Calculated properties

[r2SCAN+rVV10] ordered Hg0.25Cd0.75Te in #121, (001) surface plane, a half layer of Cd termination above 2 Te: out-of-plane displacement of outer cadmium atoms (positive away from the slab centre) = -1.50 Å
[r²SCAN] WAs2 in #12, (10-1) surface plane, As termination above As and W: out-of-plane displacement of outer arsenic atoms (positive away from the slab centre) = -0.10 Å
[r²SCAN] PdNi8 in #139, (100) surface plane, 3 Ni termination above Ni2Pd: out-of-plane displacement of outer nickel atoms (positive away from the slab centre) = -0.13 Å
[r2SCAN+rVV10] alpha-NaFeO2-type CeKS2, (10-11) surface plane, a half layer of K termination above S: out-of-plane displacement of outer potassium atoms (positive away from the slab centre) = -0.05 Å